Calculated properties

compound; symmetry; method; result
Pt5Ag4; I4/mmm; DFT (r2SCAN); "unit cell volume 288.1 Å³; number of atoms in the cell 18"
ordered Si0.5Ge0.5; P-3m1; GFN1-xTB (tight binding); "volume of the conventional unit cell (4 atoms) 92.25 Å³; volume per atom 23.06 Å³"
NaHf2O3(BO3); Pc; DFT (r2SCAN); "unit cell volume 215.2 Å³; number of atoms in the cell 20"
C11H13ClN2O; P-1; r²SCAN+D3(BJ); "conventional cell volume 526.4 Å³; number of atoms in the cell 56"
K3Tl3PbO8; R-3m; DFT (r2SCAN); unit cell volume (hexagonal axes, Z = 3) 752.0 Å³
GdGaAl2O6; Cm; SevenNet-0+D3(BJ) (machine-learned potential); "volume of the conventional unit cell 227.1 Å³; number of formula units Z 2"
CaMgO2; Pmmn; r²SCAN+D3(BJ)-ATM; unit cell volume (Z = 2) 91.71 Å³
AlMo2N5; P-3; DFT (r2SCAN); "conventional cell volume (Z = 10) 1127 Å³; volume per atom 14.09 Å³"
SnS2O6F2; P21/c; r²SCAN+rVV10; "cell volume V 621.7 Å³; number of formula units Z 4"
MnNb15O11; P4/mmm; DFT (PBEsol); unit cell volume (27 atoms) 356.1 Å³
MnP-type PdGe; Pnma; DFT (r2SCAN); unit cell volume (8 atoms) 129.1 Å³
Nb2Ni8TlSb2; I4/mmm; DFT (r2SCAN); "volume of the unit cell (Z = 2) 415.0 Å³; volume per atom 15.96 Å³"
SrCr2C2; I4/mmm; DFT (PBEsol); volume of the unit cell (Z = 2) 137.5 Å³
NaMnTe2; Fd-3m; DFT (r2SCAN); "unit-cell volume 1715 Å³; number of atoms in the cell 64"
LaSn; Cmcm; DFT (r2SCAN); volume of the conventional unit cell (Z = 4) 258.2 Å³
terlinguaite (Hg2OCl); -; r²SCAN+rVV10; "unit cell volume 648.3 Å³; number of formula units Z 8"